DFT results

We ran DFT (r2SCAN) on Ni2Au2In in C2/c, no. 15 and found that its DOS near EF (about ±0.4 eV) is 0.619 states/eV per atom.
We ran DFT (r2SCAN) on a neutral Ga-on-Ir antisite (site 1 of 3) in Ir5GaAl4 in P4/mmm (40-atom cell) and found that its DOS near EF (about ±0.4 eV) is 0.350 states/eV per atom.
We ran DFT-LDA on Ca4GeP in P4/mmm, no. 123 and found that its DOS near EF (about ±0.4 eV) is 0.391 states/eV per atom.
When a neutral Cd monovacancy (V(Cd)) (site 2 of 2) in Cd4SnS5 in I4/mmm, no. 139 (50 atoms per supercell) is calculated with BEEF-vdW, the DOS near EF (about ±0.4 eV) is 0.127 states/eV per atom.
We ran PBEsol+SOC on Au at the Cu position (Au(Cu)) in GdAgCu4 in F-43m, no. 216 (substitution level 1/16) and found that its DOS near EF (about ±0.4 eV) is 0.510 states/eV per atom, its total spin moment per cell is 28.58 Bohr magnetons, its largest atomic spin magnetic moment is 6.782 Bohr magnetons and its largest orbital moment magnitude on any atom is 0.039 Bohr magnetons.
We ran vdW-DF-C09 on LaYP2 in P4/mmm and found that its DOS near EF (about ±0.4 eV) is 0.156 states/eV per atom.
We ran MVS on In3Al2GaN5As in Cm, no. 8 (-1% uniaxial strain parallel to [010]) and found that its DOS near EF (about ±0.4 eV) is 0.070 states/eV per atom.
When Ni8B3C in P422, no. 89 (+2.4% (110) biaxial strain) is calculated with HISS, the DOS near EF (about ±0.4 eV) is 0.320 states/eV per atom, the elastic strain energy is 12.38 meV atom⁻¹ and the average in-plane stress (σxx + σyy)/2 (tensile > 0) is 9.542 GPa.
We ran BEEF-vdW on TiTaWAl in F-43m, no. 216 and found that its DOS near EF (about ±0.4 eV) is 0.659 states/eV per atom.
We ran DFT-LDA on Sc2BiSe in R3m, no. 160 and found that its DOS near EF (about ±0.4 eV) is 0.617 states/eV per atom.
We ran DFT (r2SCAN) on Ta at the Nb position (Ta(Nb)) (site 3 of 4) in Nb8RuAl3C4 in Imm2, no. 44 (Ta doping level: 12.5%) and found that its DOS near EF (about ±0.4 eV) is 0.389 states/eV per atom.
When neutral Y on the Ca site (Y(Ca)) in CaMg6Y in P4/mmm, no. 123 (32 atoms per supercell) is calculated with DFT (r2SCAN), the DOS near EF (about ±0.4 eV) is 0.721 states/eV per atom.
We ran DFT-LDA on Zr4GaAl in P4/mcc, no. 124 and found that its DOS near EF (about ±0.4 eV) is 1.196 states/eV per atom.
When MgAu2ZnAl in P3m1, no. 156 is calculated with r2SCAN-L, the DOS near EF (about ±0.4 eV) is 0.248 states/eV per atom.
When YSi3 in Cmcm, no. 63 is calculated with HISS, the DOS near EF (about ±0.4 eV) is 0.267 states/eV per atom.
When Si substituting for Ge (site 3 of 3) in Y2Pt3AlGe4 in P-4m2 (1 in 16) is calculated with DFT (PBEsol), the DOS near EF (about ±0.4 eV) is 0.280 states/eV per atom.
When a neutral Rh monovacancy (V(Rh)) in Cr2RhN in P-6m2, no. 187 (36 atoms per supercell) is calculated with SOGGA, the DOS near EF (about ±0.4 eV) is 0.971 states/eV per atom.
We ran DFT (PBEsol) on MnFe2Si in P4/mmm, no. 123 (120° spin spiral) and found that its DOS near EF (about ±0.4 eV) is 0.884 states/eV per atom, its largest atomic spin magnetic moment is 2.515 Bohr magnetons and its E − E(FM start) is 112.4 meV per Mn atom.
When Pb at the Ti position (Pb(Ti)) in FeB-type titanium monoboride (Pb doping level: 25%) is calculated with DFT (r2SCAN), the DOS near EF (about ±0.4 eV) is 0.330 states/eV per atom.
We ran DFT (PBEsol) on CoPtO4 in I41md (spins ferromagnetic) and found that its DOS near EF (about ±0.4 eV) is 0.638 states/eV per atom, its spin polarisation near the Fermi level is -7.63 % and its largest atomic spin magnetic moment is 0.863 Bohr magnetons.
We ran SOGGA11 on Ag12NiIn3 in P4/mmm, no. 123 (+1.2% uniaxial strain parallel to [001]) and found that its DOS near EF (about ±0.4 eV) is 0.379 states/eV per atom.
We ran DFT (r2SCAN) on a neutral Zr monovacancy (V(Zr)) (13-fold site) in Hf3ZrO in P1, no. 1 (30 atoms per supercell) and found that its DOS near EF (about ±0.4 eV) is 0.632 states/eV per atom.
We ran SOGGA on Pd3Ni13 in P-6m2 (at 10 GPa) and found that its DOS near EF (about ±0.4 eV) is 1.540 states/eV per atom, its spin polarisation near the Fermi level is -61.11 % and its largest atomic spin magnetic moment is 0.679 Bohr magnetons.
When Pb at the Sn position (Pb(Sn)) in CaCuSn in Pnma, no. 62 (substitution level 1/8) is calculated with DFT (PBEsol), the DOS near EF (about ±0.4 eV) is 0.420 states/eV per atom.